tetragonal NbPd4Au3 (space group #139)
functional: r2SCAN
cell volume: 258.8 Å³
number of formula units Z: 2

rhombohedral ZnSnO3 (space group #161)
functional: rigid-ion Morse (force field)
cell volume (hexagonal axes): 330.8 Å³
number of atoms in the cell: 30

trigonal CoPtCu (space group #156)
functional: MACE-MPA-0 (machine-learned potential)
remark: not the ground state
unit cell volume (Z = 1): 39.73 Å³

triclinic Mg16Ge16AsN31 (space group #1)
functional: r2SCAN
cell volume (64 atoms): 769.3 Å³
volume per atom: 12.02 Å³

orthorhombic BaY2GeO3N2 (space group #69)
functional: PBE0
unit cell volume: 986.4 Å³
number of formula units Z: 8
volume per atom: 13.70 Å³

orthorhombic Ac2Te3 (space group #62)
functional: r2SCAN+rVV10
volume of the unit cell (Z = 4): 749.6 Å³
volume per atom: 37.48 Å³

orthorhombic AuHS (space group #39)
functional: PET-OMat-S+D3(BJ) (machine-learned potential)
volume of the conventional unit cell: 211.6 Å³
number of formula units Z: 4

monoclinic Y8IrZn2 (space group #12)
functional: r2SCAN
conventional cell volume: 586.7 Å³
number of atoms in the cell: 22
volume per atom: 26.67 Å³

orthorhombic SnO2 (space group #62)
functional: r2SCAN+rVV10
cell volume (12 atoms): 153.7 Å³

Hf3S4Te2 (space group C2/m)
functional: r2SCAN+D3(BJ)
cell volume V (18 atoms): 474.4 Å³
volume per atom: 26.35 Å³

monoclinic Ba5AgAu (space group #11)
functional: r2SCAN
unit-cell volume (14 atoms): 678.2 Å³

hcp Sc (space group #194)
functional: LDA
unit-cell volume (2 atoms): 45.10 Å³
volume per atom: 22.55 Å³

tetragonal LaYNb2O8 (space group #82)
functional: r2SCAN
cell volume V (24 atoms): 317.6 Å³

Cu2SnS3 (space group Cc)
functional: vdW-DF-cx
volume of the conventional unit cell: 475.9 Å³
number of atoms in the cell: 24

orthorhombic CaF2 (space group #62)
functional: PBEsol
unit cell volume (Z = 4): 146.6 Å³

orthorhombic MoNi2Si3 (space group #26)
functional: optPBE-vdW
volume of the unit cell (Z = 2): 159.1 Å³

tetragonal Ti2Nb (space group #139)
functional: vdW-DF-cx
unit-cell volume: 100.7 Å³
number of atoms in the cell: 6

orthorhombic ZrGe2O6 (space group #21)
functional: rigid-ion Morse (force field)
unit cell volume: 364.0 Å³
number of atoms in the cell: 18
volume per atom: 20.22 Å³

tetragonal YPt2GaSi (space group #129)
functional: r2SCAN
conventional cell volume (10 atoms): 176.9 Å³

tetragonal AgCuO2 (space group #88)
functional: r2SCANh
unit-cell volume (Z = 8): 373.1 Å³
volume per atom: 11.66 Å³

low-pressure Mg3BN3
functional: r2SCAN+rVV10
unit cell volume: 172.2 Å³
number of formula units Z: 2

tetragonal Ga2AlPAs2 (space group #119)
functional: PBE
unit cell volume (Z = 2): 272.4 Å³
volume per atom: 22.70 Å³

orthorhombic PtAl3 (space group #63)
functional: PBEsol
unit-cell volume: 239.0 Å³
number of atoms in the cell: 16
volume per atom: 14.94 Å³

orthorhombic Cu3Zn (space group #47)
functional: PBEsol
volume of the conventional unit cell (4 atoms): 47.57 Å³